First-principles data

According to r²SCAN, Ca$_2$InSi$_2$ (space group P4/mbm) has a principal component of the electric field gradient at the calcium site of 1.32 ×10²¹ V/m², a Ca quadrupolar asymmetry parameter η$_Q$ of 0.48, an absolute value of eQV_zz/h at the calcium nucleus of 1.30 MHz, a highest NQR transition frequency for Ca of 0.271 MHz, a principal component of the electric field gradient at the indium site of -6.27 ×10²¹ V/m² and an In quadrupolar asymmetry parameter η$_Q$ of 0.00.

According to r2SCAN+rVV10, C$_{20}$H$_{26}$Cl$_4$F$_2$N$_8$P$_4$ (space group P-1) has a principal component of the electric field gradient at the fluorine site of 27.1 ×10²¹ V/m² and a F quadrupolar asymmetry parameter η$_Q$ of 0.15.

According to r²SCAN, BaLaTcN$_4$ (space group P2$_1$/m) has a principal component of the electric field gradient at the barium site of -6.95 ×10²¹ V/m², a Ba quadrupolar asymmetry parameter η$_Q$ of 0.35, an absolute value of eQV_zz/h at the barium nucleus of 39.7 MHz, a highest NQR transition frequency for Ba of 20.2 MHz, a principal component of the electric field gradient at the lanthanum site of 11.7 ×10²¹ V/m² and a La quadrupolar asymmetry parameter η$_Q$ of 0.69.

At the r2SCAN+U level, NiPtTeO$_6$ (space group P4$_2$nm) shows a principal component of the electric field gradient at the nickel site of -0.89 ×10²¹ V/m², a Ni quadrupolar asymmetry parameter η$_Q$ of 0.20, an absolute value of eQV_zz/h at the nickel nucleus of 3.50 MHz, a highest NQR transition frequency for Ni of 1.76 MHz, a principal component of the electric field gradient at the tellurium site of -2.62 ×10²¹ V/m² and a Te quadrupolar asymmetry parameter η$_Q$ of 0.84.

At the r²SCAN level, MgWB$_4$ (space group P6/mmm) shows a principal component of the electric field gradient at the magnesium site of 0.32 ×10²¹ V/m², a Mg quadrupolar asymmetry parameter η$_Q$ of 0.00, an absolute value of eQV_zz/h at the magnesium nucleus of 1.54 MHz, a highest NQR transition frequency for Mg of 0.463 MHz, a principal component of the electric field gradient at the tungsten site of -0.47 ×10²¹ V/m² and a W quadrupolar asymmetry parameter η$_Q$ of 0.00.

According to r2SCAN+rVV10, RbLiCaI$_4$ (space group P2$_1$/m) has a principal component of the electric field gradient at the rubidium site of -2.54 ×10²¹ V/m², a Rb quadrupolar asymmetry parameter η$_Q$ of 0.32, an absolute value of eQV_zz/h at the rubidium nucleus of 8.21 MHz, a highest NQR transition frequency for Rb of 4.17 MHz, a principal component of the electric field gradient at the lithium site of -0.023 ×10²¹ V/m² and a Li quadrupolar asymmetry parameter η$_Q$ of 0.95.

At the r2SCAN+rVV10 level, Ba$_6$Ge$_2$Br$_3$Cl (space group C2/m) shows a principal component of the electric field gradient at the germanium site of 1.62 ×10²¹ V/m², a Ge quadrupolar asymmetry parameter η$_Q$ of 0.21, an absolute value of eQV_zz/h at the germanium nucleus of 7.67 MHz, a highest NQR transition frequency for Ge of 1.27 MHz, a principal component of the electric field gradient at the chlorine site of -2.26 ×10²¹ V/m² and a Cl quadrupolar asymmetry parameter η$_Q$ of 0.33.

According to r²SCAN, Ba3Pd2Zn9 (space group Immm) has a principal component of the electric field gradient at the palladium site of -3.59 ×10²¹ V/m², a Pd quadrupolar asymmetry parameter η$_Q$ of 0.87, an absolute value of eQV_zz/h at the palladium nucleus of 57.3 MHz and a highest NQR transition frequency for Pd of 15.5 MHz.